First-principles data

Compound, Space group, System, Theory, Remark, Result
P63/mmc Mg(0001) on P4/mbm V3B2(201), -, -, r2SCAN+rVV10, -, W_sep 2.55 J m⁻²; d_min (film–substrate) 2.26 angstrom; contact potential difference Φ(Mg) − Φ(V₃B₂) -0.740 eV
KInSiS4, Cmcm, -, hybrid DFT (HSE06), -, calculated VBM–CBM gap 2.74 eV
Cu₃TaTe₃Se, #160, at 300 K, r2SCAN+rVV10, -, κ_lat 4.9 W/(m·K); lattice thermal conductivity κl in the absence of isotopic disorder 5.0 W/(m·K); lattice thermal conductivity at a grain size of 100 nm 2.5 W/(m·K); lattice thermal diffusivity αL 3.1 mm²/s; heat capacity at constant volume (Cv) 1.60 MJ/(m³ K); Cv-weighted anharmonic phonon linewidth as % of frequency 1.3
Ni3B7O13I, F-43c, -, r2SCAN+U and HSE06, signs depend on the cell's orientation, e14 coefficient 2.55 C/m²